tetragonal MgNiRh<sub>2</sub> (P4/mmm); r2SCAN; real relative permittivity (n² − k²) at 633 nm -14; Im(ε) at 633 nm 21
trigonal Ni<sub>6</sub>Sc<sub>2</sub>Si (P-3m1); r2SCAN; real relative permittivity (n² − k²) at 633 nm -6.2; Im(ε) at 633 nm 24
hexagonal Hf<sub>2</sub>Si (P-62m); r2SCAN; real relative permittivity (n² − k²) at 633 nm 0.22; Im(ε) at 633 nm 29
orthorhombic Ba<sub>2</sub>Ga<sub>3</sub>Pt (Fmmm); r2SCAN; real relative permittivity (n² − k²) at 633 nm -8.4; Im(ε) at 633 nm 10
orthorhombic GaNb (Cmcm); r2SCAN; real relative permittivity (n² − k²) at 633 nm 2.5; Im(ε) at 633 nm 21
monoclinic CoSe<sub>4</sub>V (Cm); r²SCAN+rVV10; real relative permittivity (n² − k²) at 633 nm 11; Im(ε) at 633 nm 16
tetragonal Fe<sub>5</sub>Ni<sub>4</sub> (I4/mmm); r2SCAN; real relative permittivity (n² − k²) at 633 nm -7.8; Im(ε) at 633 nm 22
ScGeTe (P4/nmm); r2SCAN; real relative permittivity (n² − k²) at 633 nm 3.7; Im(ε) at 633 nm 9.3
tetragonal Ge<sub>2</sub>ScTa<sub>2</sub>Y (P4mm); r2SCAN; real relative permittivity (n² − k²) at 633 nm 6.1; Im(ε) at 633 nm 19
monoclinic PdY<sub>2</sub>Zn (P2<sub>1</sub>/m); r2SCAN; real relative permittivity (n² − k²) at 633 nm -7.8; Im(ε) at 633 nm 13
tetragonal FeHf<sub>2</sub>Mn (P4/mmm); r2SCAN; real relative permittivity (n² − k²) at 633 nm 1.4; Im(ε) at 633 nm 9.1
Ta2W3Mo (Cmmm); r2SCAN; real relative permittivity (n² − k²) at 633 nm -4.8; Im(ε) at 633 nm 22